DFT results

Q: What does DFT-PBEsol give for Br6HfHg [R-3] (with the lattice vectors of HgHfCl6)?
A: The lowest zone-centre optic mode frequency (negative when imaginary) is 24.07 cm-1, the average high-frequency dielectric constant is 6.806 and the long-wavelength refractive index n∞ averaged over polarisation directions is 2.609.